DFT results

| Compound | Theory | Remark | Result |
|---|---|---|---|
| Pnma ZrPtGe(001) on P63/mcm Hf5Si3(0001) | r2SCAN+rVV10 | - | W_sep 3.91 J/m2; shortest distance across the interface 2.56 Å; contact potential difference 1.36 eV |
| trigonal Ag2F(01-11) on defect chalcopyrite ZnIn2Te4(001), fit 2 | r2SCAN+rVV10 | this method failed a lab check: work of separation | W_sep 0.917 J/m2 |
| body-centered cubic Li(100) on B1 HoAs(100) | r2SCAN+rVV10 | - | W_sep 1.04 J/m2; shortest distance across the interface 2.41 Å; contact potential difference -0.919 eV |
| orthorhombic ZrSi(001) on rhombohedral GeTe(11-20) | r2SCAN+rVV10 | this method failed a lab check: work of separation | W_sep 1.59 J/m2 |
| CrB-type TaB(111) on α-GaGeTe(0001) | r2SCAN+rVV10 | this method failed a lab check: work of separation | W_sep 0.89 J/m2 |
| P4/mmm NbRu(110) on Pnma Cr3C(010) | r2SCAN+rVV10 | - | W_sep 5.74 J/m2; shortest distance across the interface 2.30 Å; contact potential difference -0.300 eV |
| F-43m ZnS(110) on R-3c Ba3W2O9(11-23) | r2SCAN+rVV10 | - | W_sep 0.545 J/m2; shortest distance across the interface 1.96 Å; interfacial dipole energy 1.56 eV |
| rhombohedral Ga2O3(0001) on cubic GeTe(111) | r2SCAN+rVV10 | - | W_sep 0.819 J/m2; shortest distance across the interface 1.92 Å; interfacial dipole energy -0.839 eV |